Calculated properties

| compound | symmetry | theory | result | measured |
|---|---|---|---|---|
| Li2ThBr6 | P-31m | rVV10 | C33 25.75 GPa; C44 5.52 GPa; ν_VRH 0.292 | - |
| EuF2 | Fm-3m | r2SCAN0 | C33 128 GPa; C44 33.0 GPa; C66 33.0 GPa | C44 29.9 GPa (fluorite, single crystal, 300 K, ultrasonic) |
| VWC | P31m | PBEsol | C33 494.8 GPa; C44 179.0 GPa; ν_VRH 0.279; polycrystalline P-wave velocity 6.652 km s⁻¹; transverse sound velocity v_t of the polycrystalline aggregate 3.684 km s⁻¹; Debye temperature Θ_D from the average sound velocity 542.0 K | - |
| CdMg3Ge8 | No. 166 | PBEsol | C33 81.22 GPa; C44 15.06 GPa; highest phonon frequency at q = 0 for the cell used in the calculation 266.2 cm-1; ΔE_mix vs. R-3m MgGe2 and R-3m CdGe2 3.959 meV atom⁻¹; ν_VRH 0.321; polycrystalline P-wave velocity 4.111 km s⁻¹ | - |
| Ni2YB2C | No. 139 | revPBE | C33 260 GPa; C44 59.5 GPa; C66 122 GPa | C33 261 GPa (300 K, ultrasound), C44 64.4 GPa (300 K, ultrasound), C66 142 GPa (300 K, ultrasound) |
| Ga4NAs2Sb | I-42m | PBEsol | C33 116.3 GPa; C44 61.95 GPa; ν_VRH 0.261; polycrystalline P-wave velocity 4.963 km s⁻¹; transverse sound velocity v_t of the polycrystalline aggregate 2.824 km s⁻¹; Debye temperature Θ_D from the average sound velocity 342.8 K | - |
| Cs2W3O12Te | No. 173 | LDA | C33 64.6 GPa; C44 20.4 GPa; C66 57.4 GPa | - |
| Os4CeP12 | No. 204 | optB86b-vdW | C33 348 GPa; C44 118 GPa; C66 118 GPa | - |
| NaCl-type SrSe | - | PBEsol | C33 106 GPa; C44 21.5 GPa; C66 21.5 GPa | - |
| rhombohedral perovskite AlPrO3 | - | RPBE | C33 357 GPa; C44 105 GPa; C66 110 GPa | - |
| LaMg6Ca | No. 187 | PBEsol | C33 71.90 GPa; C44 12.13 GPa; ν_VRH 0.411 | - |
| TlRbO2 | No. 166 | PBEsol | C33 133.2 GPa; C44 29.72 GPa; ν_VRH 0.334; polycrystalline P-wave velocity 3.875 km s⁻¹; transverse sound velocity v_t of the polycrystalline aggregate 1.933 km s⁻¹; Debye temperature Θ_D from the average sound velocity 252.9 K | - |
| InScYb2O | No. 123 | PBEsol | C33 135.8 GPa; C44 68.35 GPa; ν_VRH 0.217; polycrystalline P-wave velocity 4.199 km s⁻¹; transverse sound velocity v_t of the polycrystalline aggregate 2.526 km s⁻¹; Debye temperature Θ_D from the average sound velocity 308.5 K | - |
| ScAgGe2 | P4/nmm | HSE06 | C33 137.8 GPa; C44 49.61 GPa; ν_VRH 0.272; polycrystalline P-wave velocity 4.755 km s⁻¹; transverse sound velocity v_t of the polycrystalline aggregate 2.661 km s⁻¹; Debye temperature Θ_D from the average sound velocity 335.6 K | - |
| C14 TiCr2 | P63/mmc | BLYP | C33 263 GPa; C44 42.3 GPa; C66 71.8 GPa | - |
| CaTi2O4-type Cr2MgO4 | - | PBE+U | C33 338 GPa; C44 118 GPa; C66 91.9 GPa | - |
| InLa2SrN | No. 123 | HSE06 | C33 104.4 GPa; C44 44.80 GPa; ν_VRH 0.212; polycrystalline P-wave velocity 4.478 km s⁻¹; transverse sound velocity v_t of the polycrystalline aggregate 2.706 km s⁻¹; Debye temperature Θ_D from the average sound velocity 294.5 K | - |
| chalcopyrite CuGaS2 | I-42d | r2SCAN+rVV10 | C33 123 GPa; C44 54.2 GPa; C66 54.7 GPa | - |
| Ni2RuPtSi2 | No. 99 | HSE06 | C33 388.1 GPa; C44 99.50 GPa; ν_VRH 0.371 | - |
| IrAgRb2Cl6 | No. 87 | PBEsol | C33 35.00 GPa; C44 5.57 GPa; ν_VRH 0.405; polycrystalline P-wave velocity 3.088 km s⁻¹; transverse sound velocity v_t of the polycrystalline aggregate 1.232 km s⁻¹; Debye temperature Θ_D from the average sound velocity 142.9 K | - |
| TaRh | P4/mmm | PBEsol | C33 429.1 GPa; C44 123.0 GPa; ν_VRH 0.339; polycrystalline P-wave velocity 5.038 km s⁻¹; transverse sound velocity v_t of the polycrystalline aggregate 2.485 km s⁻¹; Debye temperature Θ_D from the average sound velocity 334.0 K | - |